[DFT-r2SCAN] Mg2AgAu3 (space group C2/m): formation energy from the elements = -0.4 eV atom⁻¹
[DFT-PBEsol] GdCo4B (space group P6/mmm), neutral Gd vacancy (20-fold site), 36-atom cell: average outward displacement of the defect's nearest neighbors = -0.082 Å, maximum change in position of a host atom = 0.366 Å
[DFT-HSE06] Nb3 Ru1 (space group No. 123): electronic density of states near the Fermi level (within about 0.4 eV) = 0.492 states/eV per atom, Γ-point frequency of the computational cell's topmost phonon branch = 260.5 1/cm
[r2SCAN+rVV10] Ba2 Ca1 In2 P4 (space group No. 12), T/K = 300: cutoff frequency for 50% of the phonon heat transport in 100 nm grains = 53 1/cm, cutoff frequency for 90% of the phonon heat transport in 100 nm grains = 156 1/cm
[r2SCAN+rVV10] C12H16N3O2 (space group C2/c): N 2p PDOS per atom integrated over occupied states = 2.9, mean energy of the filled nitrogen 2p states measured from the valence band edge = -6.19 eV
[DFT-r2SCAN] Ca3 Rh1 Zn1 (space group No. 59): interband contribution to ε2 at 3 eV = 7.2, interband contribution to ε2 at 5 eV = 2.9
[DFT-HSE06] Cr1 In1 S3 (space group No. 11): theoretical minimum direct band gap = 2.21 eV
[r2SCAN with HSE06 band edges] beta-Cs2I4O11, K substitutional on Cs, 4e site (0.37, 0.25, 0.43), in equilibrium with the decomposition products of the host: midgap formation energy = 0.28 eV
[DFT-r2SCAN] Al2 Fe1 (space group No. 70): electron DOS effective mass = 1.3 m0, effective density of states in the conduction band at 300 K = 3.9e+19 per cm³, gap to the next-higher conduction band in the same spin channel = 1.07 eV, valence-band hole effective mass = 1.6 m0, valence-band density-of-states effective mass = 4.3 m0, NV (300 K) = 2.2e+20 per cm³
[r2SCAN+rVV10] Tl3Sc2VSe6 (space group C2/m): nearest-neighbour bond length d(V–Se) = 2.59 Å, nearest-neighbour bond length d(Sc–Se) = 2.71 Å, nearest-neighbour bond length d(Tl–Se) = 3.21 Å
[r2SCAN+U+rVV10] H4 Li1 Mn1 O14 P4 (space group No. 2): lithium electric field gradient (Vzz) = -0.26 ×10²¹ V/m², η of the EFG at Li = 0.95, Li NQCC (absolute value) = 0.255 MHz, max. NQR freq. (Li) = 0.145 MHz, manganese electric field gradient (Vzz) = -2.15 ×10²¹ V/m², η of the EFG at Mn = 0.51
[DFT-r2SCAN] RbZn4SbO7 (space group P63mc): convex hull distance ΔE_hull = 0.0 meV per atom, energy of cohesion = 3.93 eV atom⁻¹, density = 5.89 g/cm3, SOC-corrected formation energy = -1.694 eV atom⁻¹
[r2SCAN+U] CuZn2F6 (space group P42/mnm): convex hull distance ΔE_hull = 12 meV per atom, density = 5.00 g/cm3
[DFT-r2SCAN] La2 Pd4 Sb1 Sn3 (space group No. 115), 119Sn Mössbauer resonance: average isomer shift relative to CaSnO3 or SnO2 = 1.80 mm/s
[r2SCAN+rVV10 shifted to the HSE06 gap] SbF3 (space group Imm2): E_onset (direct absorption, α = 1/μm) = 6.74 eV, theoretical energy difference ΔE (absorption onset minus band gap) = 0.11 eV, E_onset (direct absorption, α = 10/μm) = 6.94 eV, linear absorption coefficient (direct transitions, 589 nm) = 0.00 per μm, limiting efficiency of a 0.5-micrometre-thick solar cell based on the direct absorption spectrum = 0.0 %
[r2SCAN+rVV10] Hf1 Si1 Te4 (space group No. 36): formation energy from the elements = -0.5 eV atom⁻¹
[DFT-r2SCAN] Ba1 Ca1 Ga2 Si2 (space group No. 194): silicon electric field gradient (Vzz) = -1.52 ×10²¹ V/m², η of the EFG at Si = 0.00
[r2SCAN+rVV10] Sr2Zn2Sb3 (space group C2/m): slope of Eg versus pressure = 2.4 meV/GPa, theoretical band gap volume deformation potential = -0.10 eV, theoretical change in the smallest direct energy gap per unit volumetric strain = -0.36 eV, bulk modulus −V(∂P/∂V) = 44.3 GPa
[r2SCAN+rVV10] Pd4 Sb4 Sr3 (space group No. 71): formation energy from the elements = -0.9 eV atom⁻¹
[DFT-r2SCAN] Pd1 S4 Y5 (space group No. 12): shear modulus of elasticity = 48.4 GPa, Young's modulus E = 122 GPa, Poisson's ratio (μ) = 0.27, density = 5.16 g/cm3, bulk modulus −V(∂P/∂V) = 87.1 GPa, universal anisotropy index A^U = 0.76
[DFT-r2SCAN] Ag1 In3 Zr5 (space group No. 193): B0 = 103 GPa
[DFT-r2SCAN] Ti4MoNi3 (space group Cmmm): B0 = 169 GPa
[DFT-PBEsol] As4 Hg1 Sc4 Se1 (space group No. 160) (remark: doubtful): harmonic mean of the directional hole effective masses = 2.228 m0
[DFT-HSE06] Be2AlPN4 (space group I-42m), temperature: 300: phonon thermal conductivity along c at 300 K from Boltzmann transport calculations with the HSE06 hybrid functional = 111.95 W/m·K
[DFT-r2SCAN] H7 K3 Ru1 (space group No. 42): convex hull distance ΔE_hull = 7 meV per atom, energy of cohesion = 2.63 eV atom⁻¹, density = 2.50 g/cm3
[r2SCAN+U+rVV10] Br6 Co1 Cs1 Y1 (space group No. 5): convex hull distance ΔE_hull = 56 meV per atom, density = 3.73 g/cm3
[N12] Cu2ZnSiS2Se2 (space group C2), Mn substituting for Cu, 1 in 8 (remark: doubtful: the moment doesn't fit the electron count, so bands are partly filled on this k-mesh): net spin magnetic moment per cell = 4.111 μ_B, maximum local spin moment = 3.455 μ_B
[DFT-r2SCAN] In11 Mg18 (space group No. 8): resistivity × MFP, worst axis = 23.6 ×10⁻¹⁶ Ω m²
[r2SCAN+rVV10 with HSE06 band edges] olivine-type Ca2SiSe4, Al substitutional on Si (remark: further charges may be stable): zero-phonon energy for electron capture at a centre of charge 0 = 2.73 eV, relaxation energy E_rel (electron capture, initial charge 0) = 0.55 eV, average phonon energy for electron capture in charge state 0 = 26 meV, lower bound on the Huang–Rhys factor S for electron capture in charge state 0 = 21.3, classical barrier height Eb for radiationless electron capture at defect charge 0 = 2.15 eV, photoluminescence peak energy for radiative recombination of a conduction-band electron with the defect in charge state 0 = 2.18 eV
[r2SCAN+SOC] B2 Ir2 Sr1 (space group No. 70) (remark: The undoped crystal's own electrons and holes change the coefficient by 10 μV/K or more up to 10²¹ per cm³ at 300 K, up to 10²¹ at 600 K and up to 10²¹ at 900 K, and the second set's often at heavier doping and lower temperature too. Those values hang on the overlap, and on giving electrons and holes the same relaxation time. r2SCAN can close a real gap. HSE06 gives these bands no gap): Seebeck coefficient α at 300 K without doping = 17 μV K⁻¹, Seebeck coefficient α at 600 K without doping = 30 μV K⁻¹, Seebeck coefficient α at 900 K without doping = 33 μV K⁻¹
[r2SCAN+rVV10] CoFeSe3 (space group C2/m): density = 6.62 g/cm3, energy relative to the most stable decomposition products = 75 meV per atom, energy of cohesion = 3.90 eV atom⁻¹, density of states at the Fermi level = 0.33 per eV per atom
[DFT-r2SCAN] Sc2Pd8P (space group Immm): resistivity × MFP, worst axis = 34.5 ×10⁻¹⁶ Ω m²